First-principles data

At the r2SCAN+rVV10 level, Al–Si–O–N glass (24 at.% Al, 18.1 at.% Si, 29.5 at.% O and 28.4 at.% N) (remark: a learned potential made the glass) shows a harmonic specific heat at 100 K of 0.197 J/(g K), a harmonic specific heat at 150 K of 0.362 J/(g K), a harmonic specific heat at 200 K of 0.511 J/(g K), a harmonic specific heat at 250 K of 0.638 J/(g K), a harmonic specific heat at 300 K of 0.741 J/(g K) and a harmonic specific heat at 400 K of 0.892 J/(g K). At the r2SCAN+rVV10 level, amorphous Si13Se87 (remark: a learned potential made the glass) shows a harmonic specific heat at 100 K of 0.228 J/(g K), a harmonic specific heat at 150 K of 0.272 J/(g K), a harmonic specific heat at 200 K of 0.296 J/(g K), a harmonic specific heat at 250 K of 0.311 J/(g K), a harmonic specific heat at 300 K of 0.320 J/(g K) and a harmonic specific heat at 400 K of 0.330 J/(g K).